DFT results

Within SG4, Hf2W2C3 (hafnium tungsten carbide) (C2/m, monoclinic) is found to have a density of states within about 0.2 eV of the Fermi level of 0.406 states/eV per atom. Within DFT (r2SCAN), BaY2O4 (barium yttrium oxide) (Pnma, orthorhombic) is found to have a percent change of axes for 1 percent of volume (a) of 0.41, a percent change of axes for 1 percent of volume (b) of 0.26 and a percent change of axes for 1 percent of volume (c) of 0.33. β2-Na2UF6 was studied in r2SCAN+U, where its elastic constant (C11) equals 78.2 GPa, its elastic constant (C12) equals 51.2 GPa, its elastic constant (C13) equals 35.0 GPa, its elastic constant (C33) equals 143 GPa, its elastic constant (C44) equals 23.5 GPa and its elastic constant (C14) equals 4.1 GPa. LiFeGe2O6 (C2/c) was studied in r2SCAN+U shifted to the HSE06 gap, where its refractive index at long wavelengths equals 1.85, its electronic permittivity equals 3.41, its refractive index at 589 nm equals 1.89, its birefringence at long wavelengths equals 0.066, its birefringence at 589 nm equals 0.079 and its Abbe number equals 28. Within DFT (r2SCAN), Gd4Si3S12 (R3c, rhombohedral) is found to have an energy above hull of 15 meV/atom, a cohesive energy of 5.06 eV/atom and a density of 4.48 g/cm³. In experiments on Gd4Si3S12 (monoclinic, P21/c), the density is 4.185 g/cm³ (single crystal, calculated from X-ray cell). Within PET-OMat-S (machine-learned potential), WVC2 (tungsten vanadium carbide) (P-6, hexagonal) is found to have a lowest optical phonon at the zone centre (negative if imaginary) of 172.6 cm⁻¹. Electrons in the conduction band of BaCu2O2 (barium copper oxide) (I41/amd, tetragonal) was studied in r2SCAN with spin–orbit coupling, where its Seebeck coefficient at 300 K (doping 1e+18 per cm³) equals -379 μV/K, its Seebeck coefficient at 300 K (doping 1e+19 per cm³) equals -190 μV/K and its Seebeck coefficient at 300 K (doping 1e+20 per cm³) equals -57 μV/K. The (001) surface of Ti-V compound TiV3 (Cmcm, orthorhombic) (4.2 Å thin film) was studied in MVS, where its work function equals 3.80 eV. wurtz-kesterite Ag2FeSiS4 was studied in DFT (r2SCAN), where its gap slope with pressure equals -14.9 meV/GPa, its computed gap slope with log volume equals 0.98 eV, its computed least direct gap slope with log volume equals 0.78 eV, its log moment slope with log volume equals 0.11 and its hydrostatic bulk modulus equals 65.6 GPa. Within r2SCAN with HSE06 band edges, Sc replacing Mg in antifluorite Mg2Sn (at the allowed chemical potentials that minimize its formation energy) is found to have a formation energy with Fermi level in mid gap of 0.45 eV. Within DFT (r2SCAN), Ti7WN8 (titanium tungsten nitride) (Fm-3m, cubic) is found to have a density of 6.86 g/cm³, a cohesive energy of 6.65 eV/atom and a states at Fermi level of 0.41 per eV per atom. Within DFT (r2SCAN), BaZrSnO5 (barium zirconium tin oxide) (C2/m, monoclinic) is found to have a volume of 13.9 Å³/atom.